Calculated properties

Q: What does r²SCAN give for AlZr$_{4}$N$_{3}$ (Pm$\bar{3}$m, No. 221)?
A: The shear modulus G is 111 GPa and the Young's modulus E is 277 GPa.

Task: estimate the PBEsol result for Cs$_{2}$AuH (R$\bar{3}$m, No. 166).
Answer: directionally averaged hole effective mass (harmonic mean) 0.535 m_0, G$_{VRH}$ 5.08 GPa, VRH-averaged elastic modulus E 12.87 GPa, c$_{11}$ 13.97 GPa and c$_{12}$ 5.01 GPa

Task: estimate the r2SCAN with spin–orbit coupling result for CsGa$_{3}$ (I$\bar{4}$m2, No. 119) (remark: The undoped crystal's own electrons and holes change the coefficient by 10 μV/K or more up to 10¹⁹ per cm³ at 600 K and up to 10²⁰ at 900 K, and the second set's often at heavier doping and lower temperature too. Those values hang on the gap, and on giving electrons and holes the same relaxation time. r2SCAN usually makes a gap too narrow. HSE06 gives these bands a gap of 0.43 eV).
Answer: intrinsic Seebeck coefficient along the a axis at 300 K 84 μV K⁻¹, intrinsic Seebeck coefficient along the a axis at 600 K 88 μV K⁻¹, intrinsic Seebeck coefficient along the a axis at 900 K 64 μV K⁻¹, Seebeck coefficient along c at zero doping and T = 300 K -210 μV K⁻¹, Seebeck coefficient along c at zero doping and T = 600 K -160 μV K⁻¹ and Seebeck coefficient along c at zero doping and T = 900 K -156 μV K⁻¹

Task: estimate the r²SCAN result for AgAu$_{6}$Al$_{2}$ (C2/m, No. 12).
Answer: mean Bader effective charge Q$_{B}$ of Ag 0.24 e, mean Bader effective charge Q$_{B}$ of Au -0.72 e and mean Bader effective charge Q$_{B}$ of Al 2.03 e